hybrid DFT (HSE06) gives P replacing C next to Be replacing Si in 4H-carborundum a binding energy (positive if they attract) (Fermi level at the valence band's top) of 1.17 eV, a binding energy (positive if they attract) (Fermi level at mid-gap) of 1.83 eV, a binding energy (positive if they attract) (Fermi level at the conduction band's bottom) of 1.83 eV and a binding energy (positive if they attract) (between neutral defects) of 4.17 eV.
r²SCAN+rVV10 predicts that RbPu2SbS8 in Cm has a formation energy of -1.24 eV per atom.
DFT (r2SCAN) gives Tb4RhIn in F-43m a volume of 26.5 Å³ per atom.
DFT (r2SCAN) gives BaCaF4 in I4_1/amd a bulk modulus of 72 GPa.
DFT (PBEsol) predicts that Nb3Ge2 in P4/mbm has a formation energy of -0.50 eV per atom.
hybrid DFT (HSE06) gives Nd3AgSiS7 in P6_3 an electronic permittivity of 6.42, a refractive index of 2.53, a birefringence of 0.024, a reflectance below the gap of 0.188 and an electronic polarisability of 40.9 Å³ per formula unit.
DFT (r2SCAN) gives Ca3PdGa2 in Pnma a states at the Fermi level per eV per atom of its element (Ca 3d) of 0.40, a states at the Fermi level per eV per atom of its element (Pd 4d) of 0.21, a states at the Fermi level per eV per atom of its element (Ga 4s) of 0.029 and a states at the Fermi level per eV per atom of its element (Ga 4p) of 1.03.
r²SCAN+rVV10 predicts that C4H18Cl6Hg3N2O2S2 in P-1 has an electrons per atom (filled shells, C 2p) of 2.9, a band centre from the valence band top (filled shells, C 2p) of -5.04 eV, an electrons per atom (filled shells, O 2p) of 5.0, a band centre from the valence band top (filled shells, O 2p) of -3.91 eV, an electrons per atom (filled shells, S 3p) of 4.3 and a band centre from the valence band top (filled shells, S 3p) of -2.66 eV.